Formula; Symmetry; Method; Result
hexagonal CeMgGa; #189; r²SCAN; "zz component of the Mg electric-field-gradient tensor in its principal axis system -0.44 ×10²¹ V/m²; Mg-site field-gradient asymmetry parameter 0.39; absolute value of eQV_zz/h at the magnesium nucleus 2.12 MHz; position of the highest-frequency peak in the magnesium NQR spectrum 0.618 MHz"
orthorhombic La4GaSnO; #63; r²SCAN; "zz component of the Ga electric-field-gradient tensor in its principal axis system -3.06 ×10²¹ V/m²; Ga-site field-gradient asymmetry parameter 0.76; absolute value of eQV_zz/h at the gallium nucleus 12.6 MHz; position of the highest-frequency peak in the gallium NQR spectrum 6.90 MHz; zz component of the Sn electric-field-gradient tensor in its principal axis system -6.19 ×10²¹ V/m²; Sn-site field-gradient asymmetry parameter 0.93"
tetragonal SrCuSF; #129; r²SCAN; "zz component of the Sr electric-field-gradient tensor in its principal axis system -0.046 ×10²¹ V/m²; Sr-site field-gradient asymmetry parameter 0.00; absolute value of eQV_zz/h at the strontium nucleus 0.337 MHz; position of the highest-frequency peak in the strontium NQR spectrum 0.056 MHz; zz component of the Cu electric-field-gradient tensor in its principal axis system 0.46 ×10²¹ V/m²; Cu-site field-gradient asymmetry parameter 0.00"
monoclinic C7H6N4Zn; #15; r2SCAN+rVV10; "zz component of the Zn electric-field-gradient tensor in its principal axis system -1.91 ×10²¹ V/m²; Zn-site field-gradient asymmetry parameter 0.98; absolute value of eQV_zz/h at the zinc nucleus 5.64 MHz; position of the highest-frequency peak in the zinc NQR spectrum 1.50 MHz"
triclinic BaAg2Te2Se6; #2; r2SCAN+rVV10; "zz component of the Te electric-field-gradient tensor in its principal axis system -8.76 ×10²¹ V/m²; Te-site field-gradient asymmetry parameter 0.11"
tetragonal Ag4Zn5Ga; #123; r²SCAN; "zz component of the Ga electric-field-gradient tensor in its principal axis system -1.03 ×10²¹ V/m²; Ga-site field-gradient asymmetry parameter 0.00; absolute value of eQV_zz/h at the gallium nucleus 4.25 MHz; position of the highest-frequency peak in the gallium NQR spectrum 2.12 MHz"
monoclinic AgZn(SeO4)2; #12; r²SCAN; "zz component of the Ag electric-field-gradient tensor in its principal axis system 14.3 ×10²¹ V/m²; Ag-site field-gradient asymmetry parameter 0.33; zz component of the Zn electric-field-gradient tensor in its principal axis system -3.50 ×10²¹ V/m²; Zn-site field-gradient asymmetry parameter 0.24; absolute value of eQV_zz/h at the zinc nucleus 10.3 MHz; position of the highest-frequency peak in the zinc NQR spectrum 3.07 MHz"
orthorhombic Ti12CuSn3; #47; r²SCAN; "zz component of the Cu electric-field-gradient tensor in its principal axis system 0.80 ×10²¹ V/m²; Cu-site field-gradient asymmetry parameter 0.11; absolute value of eQV_zz/h at the copper nucleus 4.23 MHz; position of the highest-frequency peak in the copper NQR spectrum 2.12 MHz"
K2SnCl4F2; C2/m; r2SCAN+rVV10; "zz component of the F electric-field-gradient tensor in its principal axis system 11.5 ×10²¹ V/m²; F-site field-gradient asymmetry parameter 0.06"
rhombohedral CuNi2Co3S8; #160; r²SCAN; "zz component of the Cu electric-field-gradient tensor in its principal axis system -0.09 ×10²¹ V/m²; Cu-site field-gradient asymmetry parameter 0.00; absolute value of eQV_zz/h at the copper nucleus 0.492 MHz; position of the highest-frequency peak in the copper NQR spectrum 0.246 MHz; zz component of the Co electric-field-gradient tensor in its principal axis system -2.84 ×10²¹ V/m²; Co-site field-gradient asymmetry parameter 0.17"
trigonal Ti3NbIn2; #164; r²SCAN; "zz component of the Nb electric-field-gradient tensor in its principal axis system -1.50 ×10²¹ V/m²; Nb-site field-gradient asymmetry parameter 0.00; absolute value of eQV_zz/h at the niobium nucleus 11.6 MHz; position of the highest-frequency peak in the niobium NQR spectrum 1.93 MHz; zz component of the In electric-field-gradient tensor in its principal axis system 2.49 ×10²¹ V/m²; In-site field-gradient asymmetry parameter 0.00"
tetragonal Ti4Nb4Zn; #139; r²SCAN; "zz component of the Ti electric-field-gradient tensor in its principal axis system 0.39 ×10²¹ V/m²; Ti-site field-gradient asymmetry parameter 0.37; absolute value of eQV_zz/h at the titanium nucleus 2.34 MHz; position of the highest-frequency peak in the titanium NQR spectrum 0.495 MHz; zz component of the Nb electric-field-gradient tensor in its principal axis system 2.97 ×10²¹ V/m²; Nb-site field-gradient asymmetry parameter 0.77"
monoclinic C14H12N4O3S; #4; r2SCAN+rVV10; "zz component of the S electric-field-gradient tensor in its principal axis system -19.1 ×10²¹ V/m²; S-site field-gradient asymmetry parameter 0.22; absolute value of eQV_zz/h at the sulfur nucleus 32.1 MHz; position of the highest-frequency peak in the sulfur NQR spectrum 16.2 MHz"
tetragonal Ba4SrMg; #123; r²SCAN; "zz component of the Mg electric-field-gradient tensor in its principal axis system 0.33 ×10²¹ V/m²; Mg-site field-gradient asymmetry parameter 0.00; absolute value of eQV_zz/h at the magnesium nucleus 1.59 MHz; position of the highest-frequency peak in the magnesium NQR spectrum 0.478 MHz"
vacancy-ordered double perovskite Rb2ZrCl6; #225; r2SCAN+rVV10; "zz component of the Rb electric-field-gradient tensor in its principal axis system 0.00 ×10²¹ V/m²; zz component of the Zr electric-field-gradient tensor in its principal axis system 0.00 ×10²¹ V/m²; zz component of the Cl electric-field-gradient tensor in its principal axis system 3.80 ×10²¹ V/m²; Cl-site field-gradient asymmetry parameter 0.00; absolute value of eQV_zz/h at the chlorine nucleus 7.51 MHz; position of the highest-frequency peak in the chlorine NQR spectrum 3.76 MHz"
Mg2Rh5Ge; Pbam; r²SCAN; "zz component of the Mg electric-field-gradient tensor in its principal axis system 0.55 ×10²¹ V/m²; Mg-site field-gradient asymmetry parameter 0.72; absolute value of eQV_zz/h at the magnesium nucleus 2.65 MHz; position of the highest-frequency peak in the magnesium NQR spectrum 0.733 MHz; zz component of the Ge electric-field-gradient tensor in its principal axis system 3.89 ×10²¹ V/m²; Ge-site field-gradient asymmetry parameter 0.38"
hexagonal ZrRhGa; #194; r²SCAN; "zz component of the Zr electric-field-gradient tensor in its principal axis system 5.43 ×10²¹ V/m²; Zr-site field-gradient asymmetry parameter 0.00; absolute value of eQV_zz/h at the zirconium nucleus 23.1 MHz; position of the highest-frequency peak in the zirconium NQR spectrum 6.93 MHz; zz component of the Rh electric-field-gradient tensor in its principal axis system 12.2 ×10²¹ V/m²; Rh-site field-gradient asymmetry parameter 0.00"
epsilon-NbN; P63/mmc; r²SCAN; "zz component of the Nb electric-field-gradient tensor in its principal axis system -3.82 ×10²¹ V/m²; Nb-site field-gradient asymmetry parameter 0.00; absolute value of eQV_zz/h at the niobium nucleus 29.6 MHz; position of the highest-frequency peak in the niobium NQR spectrum 4.93 MHz"
hexagonal W2AlB; #194; r²SCAN; "zz component of the B electric-field-gradient tensor in its principal axis system -0.06 ×10²¹ V/m²; B-site field-gradient asymmetry parameter 0.00; absolute value of eQV_zz/h at the boron nucleus 0.057 MHz; position of the highest-frequency peak in the boron NQR spectrum 0.028 MHz"
HT-TiPtGe; Pnma; r²SCAN; "zz component of the Ti electric-field-gradient tensor in its principal axis system -1.61 ×10²¹ V/m²; Ti-site field-gradient asymmetry parameter 0.14; absolute value of eQV_zz/h at the titanium nucleus 9.62 MHz; position of the highest-frequency peak in the titanium NQR spectrum 2.06 MHz; zz component of the Ge electric-field-gradient tensor in its principal axis system 2.91 ×10²¹ V/m²; Ge-site field-gradient asymmetry parameter 0.43"
tetragonal MnB; #141; r²SCAN; "zz component of the Mn electric-field-gradient tensor in its principal axis system 1.61 ×10²¹ V/m²; Mn-site field-gradient asymmetry parameter 0.69; absolute value of eQV_zz/h at the manganese nucleus 12.8 MHz; position of the highest-frequency peak in the manganese NQR spectrum 3.57 MHz; zz component of the B electric-field-gradient tensor in its principal axis system 0.08 ×10²¹ V/m²; B-site field-gradient asymmetry parameter 0.84"
rhombohedral YScAsSe; #160; r²SCAN; "zz component of the As electric-field-gradient tensor in its principal axis system 0.66 ×10²¹ V/m²; As-site field-gradient asymmetry parameter 0.00; absolute value of eQV_zz/h at the arsenic nucleus 4.93 MHz; position of the highest-frequency peak in the arsenic NQR spectrum 2.47 MHz; zz component of the Se electric-field-gradient tensor in its principal axis system 0.55 ×10²¹ V/m²; Se-site field-gradient asymmetry parameter 0.00"
monoclinic Ba3Ag4Sn2; #12; r²SCAN; "zz component of the Sn electric-field-gradient tensor in its principal axis system -14.0 ×10²¹ V/m²; Sn-site field-gradient asymmetry parameter 0.54"
C17H17ClN2O2; Pc; r2SCAN+rVV10; "zz component of the Cl electric-field-gradient tensor in its principal axis system 35.0 ×10²¹ V/m²; Cl-site field-gradient asymmetry parameter 0.10; absolute value of eQV_zz/h at the chlorine nucleus 69.1 MHz; position of the highest-frequency peak in the chlorine NQR spectrum 34.6 MHz"